DFT results

HSE06 with spin-orbit coupling gives monoclinic PbAgSbS₃ (#14) an excess of the least direct gap over the band gap by HSE06 with spin-orbit coupling of 0.03 eV and a narrowing of HSE06's band gap by spin-orbit coupling of 0.25 eV. HSE06 with spin-orbit coupling gives rhombohedral BiPb₂NaSe₂S₂ (#166) an excess of the least direct gap over the band gap by HSE06 with spin-orbit coupling of 0.00 eV and a narrowing of HSE06's band gap by spin-orbit coupling of 0.57 eV.